Simulation summary

We ran DFT-r2SCAN on VMoO$_{5}$ [No. 85] and found that its calculated band gap is 1.3 eV. Experimentally, it has an optical gap of 0.9 eV (direct allowed extrapolation, lower of two edges, photoacoustic spectroscopy).

When Ag2ZnSnS4 [Ama2] is calculated with MACE-MPA-0 (machine-learned potential), the aggregate shear-wave velocity V$_{S}$ is 1.764 km s⁻¹ and the Debye temperature from elastic constants is 206.3 K.